Task: estimate the DFT-r2SCAN result for Y2Rh12Ge7 (P-6).
Answer: N_4d(E_F) of Y in states/(eV·Y atom) 0.26, N_4d(E_F) of Rh in states/(eV·Rh atom) 0.38, N_4s(E_F) of Ge in states/(eV·Ge atom) 0.027 and N_4p(E_F) of Ge in states/(eV·Ge atom) 0.19